Calculated properties

At the PBEsol+D3(BJ) level, InTe (P63/mmc, #194) shows a unit cell volume of 271.1 Å³, a number of atoms in the cell of 8 and a volume per atom of 33.89 Å³.
At the PBEsol level, Rh4Pt6NiRu (P-1) shows a cell volume (12 atoms) of 168.5 Å³ and a volume per atom of 14.04 Å³.
According to r2SCAN+D3(BJ), ZrSeS (P2/m) has a cell volume V (Z = 2) of 145.1 Å³ and a volume per atom of 24.18 Å³.
According to MACE-MPA-0 (machine-learned potential), HfZr2S6 (P-3m1) has a volume of the unit cell (9 atoms) of 165.8 Å³.
At the PET-OMat-S (machine-learned potential) level, ZnCdBe2TeSe3 (Cm, #8) shows a volume of the unit cell of 367.9 Å³, a number of formula units Z of 2 and a volume per atom of 23.00 Å³.
According to r²SCAN, SnO2 (Pnma, #62) has a unit cell volume (12 atoms) of 157.8 Å³.
According to PET-OMAD-S (machine-learned potential), Al2Zn2Sr (Fmmm, #69) has a volume of the conventional unit cell (Z = 4) of 397.1 Å³.
According to MACE-MPA-0 (machine-learned potential), KCa2BiO5 (Immm) has a volume of the unit cell of 291.7 Å³ and a number of atoms in the cell of 18.
According to PBEsol, Sr2Mg2SiSn (P21/m) has a unit cell volume of 327.4 Å³, a number of atoms in the cell of 12 and a volume per atom of 27.28 Å³.
According to AM05, MgPd3 (R-3m, #166) has a cell volume (hexagonal axes) of 178.5 Å³ and a number of formula units Z of 3.
According to PET-OMat-S (machine-learned potential), AlNi2Hf2Sb (I-42d, #122) has a volume of the unit cell of 433.7 Å³ and a number of atoms in the cell of 24.
At the PET-MAD-S 1.6 (machine-learned potential) level, Ga3N2As (P3m1, #156) shows a cell volume (Z = 1) of 87.73 Å³ and a volume per atom of 14.62 Å³.